With r²SCAN, we obtain for Sc₈N₅ [No. 166] a CV at 50 K of 18 J/(mol K), a CV at 100 K of 90 J/(mol K), a CV at 200 K of 205 J/(mol K), a CV at 298 K of 259 J/(mol K), a CV at 600 K of 306 J/(mol K) and a CV at 1000 K of 317 J/(mol K).
With r²SCAN, we obtain for cubic strontium disilicide (SrSi2) a CV at 50 K of 18.6 J/(mol K), a CV at 100 K of 40.2 J/(mol K), a CV at 200 K of 60.6 J/(mol K), a CV at 298 K of 67.5 J/(mol K), a CV at 600 K of 72.9 J/(mol K) and a CV at 1000 K of 74.1 J/(mol K).
Calculations on ordered Hf₀.₅Zr₀.₅SiO₄ [No. 119] with r²SCAN yield a CV at 50 K of 8.4 J/(mol K), a CV at 100 K of 33.6 J/(mol K), a CV at 200 K of 75.0 J/(mol K), a CV at 298 K of 99.0 J/(mol K), a CV at 600 K of 130.8 J/(mol K) and a CV at 1000 K of 142.2 J/(mol K).
With r2SCAN+rVV10, we obtain for solid ethanol (C₂H₆O) [No. 7] a CV at 50 K of 22.5 J/(mol K), a CV at 100 K of 40.5 J/(mol K), a CV at 200 K of 58.5 J/(mol K), a CV at 298 K of 73.8 J/(mol K), a CV at 600 K of 122.4 J/(mol K) and a CV at 1000 K of 161.1 J/(mol K).
Calculations on Zn₂GeAs₄ [No. 62] with r²SCAN yield a CV at 50 K of 54.6 J/(mol K), a CV at 100 K of 112.0 J/(mol K), a CV at 200 K of 153.3 J/(mol K), a CV at 298 K of 164.5 J/(mol K), a CV at 600 K of 172.2 J/(mol K) and a CV at 1000 K of 173.6 J/(mol K).
With r²SCAN, we obtain for CaHf(AsO₄)₂ [No. 119] a CV at 50 K of 29 J/(mol K), a CV at 100 K of 90 J/(mol K), a CV at 200 K of 173 J/(mol K), a CV at 298 K of 216 J/(mol K), a CV at 600 K of 270 J/(mol K) and a CV at 1000 K of 288 J/(mol K).
Calculations on Gd₃CuSnS₇ [No. 173] with r²SCAN yield a CV at 50 K of 86 J/(mol K), a CV at 100 K of 174 J/(mol K), a CV at 200 K of 251 J/(mol K), a CV at 298 K of 275 J/(mol K), a CV at 600 K of 293 J/(mol K) and a CV at 1000 K of 296 J/(mol K).
Calculations on cesium permanganate (CsMnO4) [No. 62] with r²SCAN yield a CV at 50 K of 50.4 J/(mol K), a CV at 100 K of 71.4 J/(mol K), a CV at 200 K of 95.4 J/(mol K), a CV at 298 K of 111.0 J/(mol K), a CV at 600 K of 134.4 J/(mol K) and a CV at 1000 K of 143.4 J/(mol K).
Calculations on Pb₂(SeO₄)F₂ [No. 15] with r²SCAN yield a CV at 50 K of 65.7 J/(mol K), a CV at 100 K of 115.2 J/(mol K), a CV at 200 K of 162.0 J/(mol K), a CV at 298 K of 184.5 J/(mol K), a CV at 600 K of 210.6 J/(mol K) and a CV at 1000 K of 218.7 J/(mol K).
Calculations on GdPdBi [No. 216] with r2SCAN+rVV10 yield a CV at 50 K of 37.5 J/(mol K), a CV at 100 K of 61.5 J/(mol K), a CV at 200 K of 71.1 J/(mol K), a CV at 298 K of 73.2 J/(mol K), a CV at 600 K of 74.4 J/(mol K) and a CV at 1000 K of 74.7 J/(mol K).
Calculations on AgGaSiS₄ [No. 82] with r²SCAN yield a CV at 50 K of 44.8 J/(mol K), a CV at 100 K of 85.4 J/(mol K), a CV at 200 K of 132.3 J/(mol K), a CV at 298 K of 151.2 J/(mol K), a CV at 600 K of 168.0 J/(mol K) and a CV at 1000 K of 172.2 J/(mol K).
Calculations on Ba₄TiSb₄ [No. 137] with r2SCAN+rVV10 yield a CV at 50 K of 131.4 J/(mol K), a CV at 100 K of 186.3 J/(mol K), a CV at 200 K of 212.4 J/(mol K), a CV at 298 K of 218.7 J/(mol K), a CV at 600 K of 223.2 J/(mol K) and a CV at 1000 K of 224.1 J/(mol K).